Simulation summary

1. rhombohedral TlErSe₂ (space group R3̄m): r2SCAN+rVV10 average frequency weighted by the Tl partial VDOS 44 cm⁻¹, average frequency weighted by the Er partial VDOS 101 cm⁻¹, average frequency weighted by the Se partial VDOS 133 cm⁻¹
2. trigonal AlGeSe₃ (space group P3̄1m): r2SCAN+rVV10 average frequency weighted by the Al partial VDOS 243 cm⁻¹, average frequency weighted by the Ge partial VDOS 213 cm⁻¹, average frequency weighted by the Se partial VDOS 148 cm⁻¹
3. monoclinic FeBAs₂O₆ (space group C2/c): r2SCAN+U+rVV10 average frequency weighted by the Fe partial VDOS 235 cm⁻¹, average frequency weighted by the B partial VDOS 808 cm⁻¹, average frequency weighted by the As partial VDOS 229 cm⁻¹, average frequency weighted by the O partial VDOS 476 cm⁻¹
4. trigonal Ca₁₀(PO₄)₆Se (space group P3̄): r²SCAN average frequency weighted by the Ca partial VDOS 206 cm⁻¹, average frequency weighted by the P partial VDOS 644 cm⁻¹, average frequency weighted by the O partial VDOS 493 cm⁻¹, average frequency weighted by the Se partial VDOS 134 cm⁻¹
5. monoclinic Ca₂ScTaO₆ (space group P2₁/m): r²SCAN average frequency weighted by the Ca partial VDOS 208 cm⁻¹, average frequency weighted by the Sc partial VDOS 293 cm⁻¹, average frequency weighted by the Ta partial VDOS 179 cm⁻¹, average frequency weighted by the O partial VDOS 418 cm⁻¹
6. monoclinic Na₂Mn(SO₄)₂·4H₂O (space group P2₁/c): r2SCAN+U average frequency weighted by the Na partial VDOS 173 cm⁻¹, average frequency weighted by the Mn partial VDOS 181 cm⁻¹, average frequency weighted by the H partial VDOS 1701 cm⁻¹, average frequency weighted by the S partial VDOS 675 cm⁻¹, average frequency weighted by the O partial VDOS 465 cm⁻¹
7. tetragonal Ba₂CuOsO₆ (space group I4/mmm): r²SCAN average frequency weighted by the Ba partial VDOS 102 cm⁻¹, average frequency weighted by the Cu partial VDOS 168 cm⁻¹, average frequency weighted by the Os partial VDOS 194 cm⁻¹, average frequency weighted by the O partial VDOS 352 cm⁻¹
8. Sr2Pd3O8 (space group C2/m): r²SCAN average frequency weighted by the Sr partial VDOS 148 cm⁻¹, average frequency weighted by the Pd partial VDOS 259 cm⁻¹, average frequency weighted by the O partial VDOS 448 cm⁻¹
9. monoclinic MgSb₂S₄ (space group C2/m): r2SCAN+rVV10 average frequency weighted by the Mg partial VDOS 232 cm⁻¹, average frequency weighted by the Sb partial VDOS 111 cm⁻¹, average frequency weighted by the S partial VDOS 226 cm⁻¹
10. B20 NiSi: r²SCAN average frequency weighted by the Ni partial VDOS 175 cm⁻¹, average frequency weighted by the Si partial VDOS 298 cm⁻¹
11. monoclinic CaSO₃ (space group P2₁/c): r²SCAN average frequency weighted by the Ca partial VDOS 205 cm⁻¹, average frequency weighted by the S partial VDOS 523 cm⁻¹, average frequency weighted by the O partial VDOS 453 cm⁻¹
12. rhombohedral CaSb₂Te₄ (space group R3̄m): r2SCAN+rVV10 average frequency weighted by the Ca partial VDOS 165 cm⁻¹, average frequency weighted by the Sb partial VDOS 91 cm⁻¹, average frequency weighted by the Te partial VDOS 90 cm⁻¹
13. orthorhombic Sr₂CoInO₅ (space group Cmc2₁): r2SCAN+U average frequency weighted by the Sr partial VDOS 147 cm⁻¹, average frequency weighted by the Co partial VDOS 222 cm⁻¹, average frequency weighted by the In partial VDOS 167 cm⁻¹, average frequency weighted by the O partial VDOS 378 cm⁻¹
14. TiBO3 (space group C2/c): r2SCAN+U average frequency weighted by the Ti partial VDOS 283 cm⁻¹, average frequency weighted by the B partial VDOS 888 cm⁻¹, average frequency weighted by the O partial VDOS 513 cm⁻¹
15. orthorhombic Rb₂MoO₃(SeO₃) (space group Pnma): r²SCAN average frequency weighted by the Rb partial VDOS 80 cm⁻¹, average frequency weighted by the Mo partial VDOS 278 cm⁻¹, average frequency weighted by the Se partial VDOS 241 cm⁻¹, average frequency weighted by the O partial VDOS 422 cm⁻¹
16. La2TiO5 (space group Pnma): r²SCAN average frequency weighted by the La partial VDOS 137 cm⁻¹, average frequency weighted by the Ti partial VDOS 344 cm⁻¹, average frequency weighted by the O partial VDOS 385 cm⁻¹
17. D019 Ti₃In: r²SCAN average frequency weighted by the Ti partial VDOS 197 cm⁻¹, average frequency weighted by the In partial VDOS 140 cm⁻¹
18. orthorhombic Gd₃MoO₇ (space group P2₁2₁2₁): r2SCAN+U average frequency weighted by the Gd partial VDOS 132 cm⁻¹, average frequency weighted by the Mo partial VDOS 263 cm⁻¹, average frequency weighted by the O partial VDOS 404 cm⁻¹
19. cubic Dy₄CrGa₁₂ (space group Im3̄m): r²SCAN average frequency weighted by the Dy partial VDOS 106 cm⁻¹, average frequency weighted by the Cr partial VDOS 197 cm⁻¹, average frequency weighted by the Ga partial VDOS 136 cm⁻¹
20. trigonal Zn₄MnO₅ (space group P3m1): r2SCAN+U average frequency weighted by the Zn partial VDOS 183 cm⁻¹, average frequency weighted by the Mn partial VDOS 197 cm⁻¹, average frequency weighted by the O partial VDOS 441 cm⁻¹
21. orthorhombic CaZnGeO₄ (space group Cmcm): r²SCAN average frequency weighted by the Ca partial VDOS 238 cm⁻¹, average frequency weighted by the Zn partial VDOS 175 cm⁻¹, average frequency weighted by the Ge partial VDOS 294 cm⁻¹, average frequency weighted by the O partial VDOS 451 cm⁻¹
22. ZrAl3-type Pd₃In (space group I4/mmm): r²SCAN average frequency weighted by the Pd partial VDOS 131 cm⁻¹, average frequency weighted by the In partial VDOS 126 cm⁻¹
23. monoclinic Na₄CoTeO₆ (space group P2/c): r2SCAN+U average frequency weighted by the Na partial VDOS 220 cm⁻¹, average frequency weighted by the Co partial VDOS 199 cm⁻¹, average frequency weighted by the Te partial VDOS 251 cm⁻¹, average frequency weighted by the O partial VDOS 432 cm⁻¹
24. tetragonal HoPS₄ (space group I4₁/acd): r²SCAN average frequency weighted by the Ho partial VDOS 91 cm⁻¹, average frequency weighted by the P partial VDOS 422 cm⁻¹, average frequency weighted by the S partial VDOS 248 cm⁻¹
25. hexagonal FeInO₃: r2SCAN+U average frequency weighted by the Fe partial VDOS 264 cm⁻¹, average frequency weighted by the In partial VDOS 168 cm⁻¹, average frequency weighted by the O partial VDOS 434 cm⁻¹
26. orthorhombic BiAsS₃ (space group Pnma): r2SCAN+rVV10 average frequency weighted by the Bi partial VDOS 73 cm⁻¹, average frequency weighted by the As partial VDOS 134 cm⁻¹, average frequency weighted by the S partial VDOS 209 cm⁻¹
27. rhombohedral Bi₂MgTiO₆ (space group R3): r²SCAN average frequency weighted by the Bi partial VDOS 96 cm⁻¹, average frequency weighted by the Mg partial VDOS 326 cm⁻¹, average frequency weighted by the Ti partial VDOS 316 cm⁻¹, average frequency weighted by the O partial VDOS 391 cm⁻¹
28. monoclinic MgRuO₄ (space group P2/c): r²SCAN average phonon frequency ⟨ω⟩ 395 cm⁻¹, Debye temperature from the first moment of the phonon density of states 757 K, largest phonon DOS gap 48 cm⁻¹, ZPE 73.4 meV/atom, mass-specific isochoric heat capacity at 298 K 0.579 kJ/(kg K)
29. cubic ordered CoGa₀.₅Al₀.₅ (space group Fm3̄m): r²SCAN average frequency weighted by the Co partial VDOS 218 cm⁻¹, average frequency weighted by the Ga partial VDOS 200 cm⁻¹, average frequency weighted by the Al partial VDOS 320 cm⁻¹
30. RbPt2S3 (space group R-3m): r²SCAN average frequency weighted by the Rb partial VDOS 63 cm⁻¹, average frequency weighted by the Pt partial VDOS 129 cm⁻¹, average frequency weighted by the S partial VDOS 296 cm⁻¹
31. Sc4N2S3 (space group C2/m): r²SCAN average frequency weighted by the Sc partial VDOS 248 cm⁻¹, average frequency weighted by the N partial VDOS 498 cm⁻¹, average frequency weighted by the S partial VDOS 241 cm⁻¹
32. hexagonal Ca₃GaN₃ (space group P6₃/m): r²SCAN average frequency weighted by the Ca partial VDOS 217 cm⁻¹, average frequency weighted by the Ga partial VDOS 222 cm⁻¹, average frequency weighted by the N partial VDOS 424 cm⁻¹